Computed values

Compound	Symmetry	Case	Functional	Lowest optical phonon frequency at Γ (imaginary shown as negative) [cm-1]
FeRu3Ga12	Amm2	-	HSE06	71.00
Nb2TaZrGe2	P4mm	-	r²SCAN	73.35
PbK2Sb2	Ibam	-	PET-OMat-S (machine-learned potential)	31.71
BiCu2LaO2Se2	P4mm	ε_biax = +1.5% in the (100) plane	AM05	43.02